First-principles data

Crystal & Space group & System & Theory & Remark & Result \\
\hline
monoclinic O6 Si2 Ti1 & C2/c & $\mathrm{O_{i}}$ center & r2SCAN with HSE06 band edges & further charges may be stable & photoluminescence linewidth at 300 K for recombination of a valence-band hole with the defect in charge state -2 0.73 eV \\
rhombohedral Ca3 F2 Nb4 O12 & R$\bar{3}$m & - & r2SCAN shifted to the HSE06 gap & - & E$_{onset}$ (direct absorption, α = 1/μm) 4.60 eV; theoretical absorption onset relative to the band gap 0.39 eV; E$_{onset}$ (direct absorption, α = 10/μm) 5.08 eV; direct-transition absorption coefficient α(589 nm) 0.00 per μm; ideal PCE at 0.5 μm absorber thickness (direct transitions only) 0.0 % \\